First-principles data

CoFeTe4 (space group P2/m) was studied in r2SCAN+rVV10, where its layer thickness d (between outermost atomic centres) equals 3.01 Å, its interlayer distance in the bulk crystal equals 5.56 Å and its shortest distance between atoms in adjacent layers equals 3.51 Å.
In2SBr (space group C2/m) was studied in r2SCAN+rVV10, where its layer thickness d (between outermost atomic centres) equals 8.59 Å, its interlayer distance in the bulk crystal equals 10.62 Å and its shortest distance between atoms in adjacent layers equals 3.52 Å.